DFT results

Ba1 La1 N1 O1 (Pca2_1, #29), at 600 K by DFT-r2SCAN => median vg (heat carriers, lowest-κ direction) 1.5 km/s, κ-weighted median phonon lifetime for transport along the least conductive direction 7.2 ps
Cl3 O6 Pr3 W1 (P6_3/m, #176), at 300 K by DFT-r2SCAN => median vg (heat carriers, lowest-κ direction) 1.8 km/s, κ-weighted median phonon lifetime for transport along the least conductive direction 12 ps
Tb3NS3 (Pnma), at 300 K by DFT-r2SCAN => median phonon group velocity (heat-carrying modes, κ_max direction) 1.5 km/s, median lifetime of the phonons responsible for heat conduction along the easiest heat-flow direction 7.4 ps
silver tungsten sulfide (P-42m, #111), at 300 K by r2SCAN+rVV10 => median phonon group velocity (heat-carrying modes, κ_max direction) 1.9 km/s, median lifetime of the phonons responsible for heat conduction along the easiest heat-flow direction 15 ps
rubidium platinum sulfide Rb2Pt3S4 (Fmmm, #69), at 300 K by r2SCAN+rVV10 => median vg (heat carriers, lowest-κ direction) 0.82 km/s, κ-weighted median phonon lifetime for transport along the least conductive direction 14 ps
Zr2Se3S (Pmn21), at 600 K by r2SCAN+rVV10 => median phonon group velocity (heat-carrying modes, κ_max direction) 2.5 km/s, median lifetime of the phonons responsible for heat conduction along the easiest heat-flow direction 6.5 ps
GaS2 (P-1), at 600 K by r2SCAN+rVV10 => median phonon group velocity (heat-carrying modes, κ_max direction) 2.1 km/s, median lifetime of the phonons responsible for heat conduction along the easiest heat-flow direction 4.4 ps
sulfur trioxide (P2_1/c, #14), at 300 K by r2SCAN+rVV10 => median phonon group velocity (heat-carrying modes, κ_max direction) 2.4 km/s
strontium yttrium silver telluride SrYAgTe3 (P2_1/m, #11), at 300 K by r2SCAN+rVV10 => median vg (heat carriers, lowest-κ direction) 1.3 km/s, κ-weighted median phonon lifetime for transport along the least conductive direction 24 ps
zirconium ruthenium iodide ZrRuI6 (P31m, #157), at 300 K by r2SCAN+rVV10 => median phonon group velocity (heat-carrying modes, κ_max direction) 1.6 km/s, median lifetime of the phonons responsible for heat conduction along the easiest heat-flow direction 12 ps
O3-potassium chromite, at 300 K by r2SCAN+U => median phonon group velocity (heat-carrying modes, κ_max direction) 3.0 km/s, median lifetime of the phonons responsible for heat conduction along the easiest heat-flow direction 6.2 ps
O3-type sodium chromium disulfide, at 600 K by DFT-r2SCAN => median vg (heat carriers, lowest-κ direction) 1.8 km/s, κ-weighted median phonon lifetime for transport along the least conductive direction 3.4 ps
lepidocrocite (iron oxyhydroxide) (Cmc2_1, #36), at 300 K by r2SCAN+U+rVV10 => median phonon group velocity (heat-carrying modes, κ_max direction) 3.7 km/s, median lifetime of the phonons responsible for heat conduction along the easiest heat-flow direction 14 ps
Br1 Ca2 Cl1 F2 (P4mm, #99), at 300 K by r2SCAN+rVV10 => median vg (heat carriers, lowest-κ direction) 1.6 km/s, κ-weighted median phonon lifetime for transport along the least conductive direction 4.4 ps
Ba1 Ga1 Ge1 N1 Sr1 (P2_1/m, #11), at 600 K by r2SCAN+rVV10 => median phonon group velocity (heat-carrying modes, κ_max direction) 1.6 km/s, median lifetime of the phonons responsible for heat conduction along the easiest heat-flow direction 5.1 ps
ordered Hf0.25Zr0.75S2 (R-3m, #166), at 300 K by r2SCAN+rVV10 => median vg (heat carriers, lowest-κ direction) 1.6 km/s, κ-weighted median phonon lifetime for transport along the least conductive direction 39 ps